Computed values

| compound | symmetry | functional | result |
|---|---|---|---|
| IScTe | Pmmn, No. 59 | rev-vdW-DF2 | volume of the conventional unit cell (6 atoms) 199.4 Å³ |
| TaNbGaB | Cm | HSE06 | volume of the conventional unit cell 239.0 Å³; number of formula units Z 4; volume per atom 14.94 Å³ |
| N₈Si₅Sn | R-3m, No. 166 | revTPSS | volume of the conventional unit cell (hexagonal axes) 384.4 Å³; number of formula units Z 3 |
| In₄Se₃ | R-3m, No. 166 | r²SCAN | volume of the conventional unit cell (hexagonal axes, 21 atoms) 650.2 Å³ |
| Cs₂Se₃ | Cmc2₁, No. 36 | GGA-PBEsol | volume of the conventional unit cell 719.6 Å³; number of atoms in the cell 20 |
| Ga₃Mg₂Pd | P6₃/mmc, No. 194 | GGA-PBEsol | volume of the conventional unit cell 200.2 Å³; number of atoms in the cell 12 |
| MgZnO2 | P3m1 | PW91 | volume of the conventional unit cell 49.17 Å³; number of atoms in the cell 4 |
| La2YAu2 | P4/mbm | r²SCAN | volume of the conventional unit cell (Z = 2) 282.3 Å³; volume per atom 28.23 Å³ |